Computed values

1. VRuAs [F-43m, #216], positive charge carriers (holes): HSE06 + SOC absolute Seebeck coefficient S(T = 600 K) at doping level N = 1e+18 cm⁻³ 712 μV/K, absolute Seebeck coefficient S(T = 600 K) at doping level N = 1e+19 cm⁻³ 514 μV/K, absolute Seebeck coefficient S(T = 600 K) at doping level N = 1e+20 cm⁻³ 318 μV/K, absolute Seebeck coefficient S(T = 600 K) at doping level N = 1e+21 cm⁻³ 140 μV/K
2. C4H5AgN2 [P21/c, #14], conduction-band electrons: r²SCAN + SOC absolute Seebeck coefficient S(T = 600 K) at doping level N = 1e+18 cm⁻³ -755 μV/K, absolute Seebeck coefficient S(T = 600 K) at doping level N = 1e+19 cm⁻³ -557 μV/K, absolute Seebeck coefficient S(T = 600 K) at doping level N = 1e+20 cm⁻³ -359 μV/K, absolute Seebeck coefficient S(T = 600 K) at doping level N = 1e+21 cm⁻³ -161 μV/K
3. KCu2NbS4 [Ama2], holes: r²SCAN + SOC absolute Seebeck coefficient S(T = 600 K) at doping level N = 1e+18 cm⁻³ 737 μV/K, absolute Seebeck coefficient S(T = 600 K) at doping level N = 1e+19 cm⁻³ 539 μV/K, absolute Seebeck coefficient S(T = 600 K) at doping level N = 1e+20 cm⁻³ 342 μV/K, absolute Seebeck coefficient S(T = 600 K) at doping level N = 1e+21 cm⁻³ 154 μV/K
4. triclinic La2W2O9, conduction-band electrons: HSE06 + SOC absolute Seebeck coefficient S(T = 600 K) at doping level N = 1e+18 cm⁻³ -715 μV/K, absolute Seebeck coefficient S(T = 600 K) at doping level N = 1e+19 cm⁻³ -516 μV/K, absolute Seebeck coefficient S(T = 600 K) at doping level N = 1e+20 cm⁻³ -318 μV/K, absolute Seebeck coefficient S(T = 600 K) at doping level N = 1e+21 cm⁻³ -113 μV/K
5. Ba2Ca2P2S [I4/mmm, #139], conduction-band electrons: r²SCAN + SOC (remark: The undoped crystal's own electrons and holes change the coefficient by 10 μV/K or more up to 10¹⁸ per cm³ at 900 K, and the second set's often at heavier doping and lower temperature too. Those values hang on the gap, and on giving electrons and holes the same relaxation time. r2SCAN usually makes a gap too narrow. HSE06 gives these bands a gap of 1.13 eV) absolute Seebeck coefficient S(T = 600 K) at doping level N = 1e+18 cm⁻³ -485 μV/K, absolute Seebeck coefficient S(T = 600 K) at doping level N = 1e+19 cm⁻³ -292 μV/K, absolute Seebeck coefficient S(T = 600 K) at doping level N = 1e+20 cm⁻³ -126 μV/K
6. Ba2TiSe4 [P21/m], holes: r²SCAN + SOC absolute Seebeck coefficient S(T = 600 K) at doping level N = 1e+18 cm⁻³ 697 μV/K, absolute Seebeck coefficient S(T = 600 K) at doping level N = 1e+19 cm⁻³ 499 μV/K, absolute Seebeck coefficient S(T = 600 K) at doping level N = 1e+20 cm⁻³ 301 μV/K, absolute Seebeck coefficient S(T = 600 K) at doping level N = 1e+21 cm⁻³ 106 μV/K
7. BiScS3 [P21/m], holes: r²SCAN + SOC (remark: The undoped crystal's own electrons and holes change the coefficient by 10 μV/K or more up to 10¹⁸ per cm³ at 900 K, and the second set's often at heavier doping and lower temperature too. Those values hang on the gap, and on giving electrons and holes the same relaxation time. r2SCAN usually makes a gap too narrow. HSE06 gives these bands a gap of 1.39 eV) absolute Seebeck coefficient S(T = 600 K) at doping level N = 1e+18 cm⁻³ 600 μV/K, absolute Seebeck coefficient S(T = 600 K) at doping level N = 1e+19 cm⁻³ 403 μV/K, absolute Seebeck coefficient S(T = 600 K) at doping level N = 1e+20 cm⁻³ 210 μV/K, absolute Seebeck coefficient S(T = 600 K) at doping level N = 1e+21 cm⁻³ 50 μV/K
8. CaSi2B2O8 [P-1, #2], conduction-band electrons: HSE06 + SOC absolute Seebeck coefficient S(T = 600 K) at doping level N = 1e+18 cm⁻³ -588 μV/K, absolute Seebeck coefficient S(T = 600 K) at doping level N = 1e+19 cm⁻³ -391 μV/K, absolute Seebeck coefficient S(T = 600 K) at doping level N = 1e+20 cm⁻³ -210 μV/K, absolute Seebeck coefficient S(T = 600 K) at doping level N = 1e+21 cm⁻³ -84 μV/K
9. K3Rh(C2O4)2Cl2·4H2O [C2/m, #12], positive charge carriers (holes): HSE06 + SOC (remark: The holes are so heavy that they may hop rather than move in bands, which the calculation assumes) absolute Seebeck coefficient S(T = 600 K) at doping level N = 1e+18 cm⁻³ 771 μV/K, absolute Seebeck coefficient S(T = 600 K) at doping level N = 1e+19 cm⁻³ 572 μV/K, absolute Seebeck coefficient S(T = 600 K) at doping level N = 1e+20 cm⁻³ 374 μV/K, absolute Seebeck coefficient S(T = 600 K) at doping level N = 1e+21 cm⁻³ 176 μV/K
10. Sn3SeS2 [P-3m1, #164], positive charge carriers (holes): r²SCAN + SOC (remark: The undoped crystal's own electrons and holes change the coefficient by 10 μV/K or more up to 10¹⁹ per cm³ at 300 K, up to 10²⁰ at 600 K and up to 10²⁰ at 900 K, and the second set's often at heavier doping and lower temperature too. Those values, of which some even have their sign reversed, hang on the gap, and on giving electrons and holes the same relaxation time. r2SCAN usually makes a gap too narrow. HSE06 gives these bands a gap of 0.16 eV) absolute Seebeck coefficient S(T = 600 K) at doping level N = 1e+18 cm⁻³ -26 μV/K, absolute Seebeck coefficient S(T = 600 K) at doping level N = 1e+19 cm⁻³ 45 μV/K, absolute Seebeck coefficient S(T = 600 K) at doping level N = 1e+20 cm⁻³ 148 μV/K, absolute Seebeck coefficient S(T = 600 K) at doping level N = 1e+21 cm⁻³ 73 μV/K
11. PrAuSn [P63mc], holes: HSE06 hybrid DFT absolute Seebeck coefficient S(T = 600 K) at doping level N = 1e+18 cm⁻³ -20 μV/K, absolute Seebeck coefficient S(T = 600 K) at doping level N = 1e+19 cm⁻³ -19 μV/K, absolute Seebeck coefficient S(T = 600 K) at doping level N = 1e+20 cm⁻³ -7 μV/K
12. Ag2BeGeO4 [I-4], electrons: r²SCAN + SOC (remark: The undoped crystal's own electrons and holes change the coefficient by 10 μV/K or more up to 10¹⁸ per cm³ at 900 K, and the second set's often at heavier doping and lower temperature too. Those values hang on the gap, and on giving electrons and holes the same relaxation time. r2SCAN usually makes a gap too narrow. HSE06 gives these bands a gap of 2.16 eV) absolute Seebeck coefficient S(T = 600 K) at doping level N = 1e+18 cm⁻³ -443 μV/K, absolute Seebeck coefficient S(T = 600 K) at doping level N = 1e+19 cm⁻³ -250 μV/K, absolute Seebeck coefficient S(T = 600 K) at doping level N = 1e+20 cm⁻³ -92 μV/K
13. santite (KB5O6(OH)4·2H2O), positive charge carriers (holes): r²SCAN + SOC (remark: The holes are so heavy that they may hop rather than move in bands, which the calculation assumes) absolute Seebeck coefficient S(T = 600 K) at doping level N = 1e+18 cm⁻³ 760 μV/K, absolute Seebeck coefficient S(T = 600 K) at doping level N = 1e+19 cm⁻³ 561 μV/K, absolute Seebeck coefficient S(T = 600 K) at doping level N = 1e+20 cm⁻³ 363 μV/K, absolute Seebeck coefficient S(T = 600 K) at doping level N = 1e+21 cm⁻³ 161 μV/K
14. Zr3Pd4Bi2Sb2 [I-42m, #121], positive charge carriers (holes): r²SCAN + SOC (remark: The undoped crystal's own electrons and holes change the coefficient by 10 μV/K or more up to 10¹⁸ per cm³ at 600 K and up to 10¹⁹ at 900 K, and the second set's often at heavier doping and lower temperature too. Those values, of which some even have their sign reversed, hang on the gap, and on giving electrons and holes the same relaxation time. HSE06 gives these bands a gap of 0.58 eV) absolute Seebeck coefficient S(T = 600 K) at doping level N = 1e+18 cm⁻³ 325 μV/K, absolute Seebeck coefficient S(T = 600 K) at doping level N = 1e+19 cm⁻³ 410 μV/K, absolute Seebeck coefficient S(T = 600 K) at doping level N = 1e+20 cm⁻³ 223 μV/K, absolute Seebeck coefficient S(T = 600 K) at doping level N = 1e+21 cm⁻³ 84 μV/K
15. BaAu2GeTe4 [I222, #23], conduction-band electrons: HSE06 + SOC absolute Seebeck coefficient S(T = 600 K) at doping level N = 1e+18 cm⁻³ 4 μV/K, absolute Seebeck coefficient S(T = 600 K) at doping level N = 1e+19 cm⁻³ -101 μV/K, absolute Seebeck coefficient S(T = 600 K) at doping level N = 1e+20 cm⁻³ -85 μV/K
16. Na2AgSb [Cmcm], electrons: r²SCAN + SOC (remark: The undoped crystal's own electrons and holes change the coefficient by 10 μV/K or more up to 10¹⁸ per cm³ at 900 K, and the second set's often at heavier doping and lower temperature too. Those values hang on the gap, and on giving electrons and holes the same relaxation time. r2SCAN usually makes a gap too narrow. HSE06 gives these bands a gap of 0.99 eV) absolute Seebeck coefficient S(T = 600 K) at doping level N = 1e+18 cm⁻³ -552 μV/K, absolute Seebeck coefficient S(T = 600 K) at doping level N = 1e+19 cm⁻³ -357 μV/K, absolute Seebeck coefficient S(T = 600 K) at doping level N = 1e+20 cm⁻³ -181 μV/K, absolute Seebeck coefficient S(T = 600 K) at doping level N = 1e+21 cm⁻³ -60 μV/K